Calculated properties

r2SCAN meta-GGA predicts that interstitial S in Sc2Zr3N4 [P-3m1] (remark: with one N atom pushed out of its site) has a ΔV on adding one S atom of 10.2 Å3.
r2SCAN meta-GGA gives the S$_{i}$ defect in monoclinic Zr$_2$TiN$_2$ [C2/m, monoclinic] (remark: with one N atom pushed out of its site) a ΔV on adding one S atom of 13.0 Å3.